DFT results

According to r²SCAN+U, tetragonal BiCoO$_{3}$ has an abs(C$_{Q}$) for Co of 148 MHz and a Co NQR frequency ν$_{NQR}$ (highest line) of 31.8 MHz.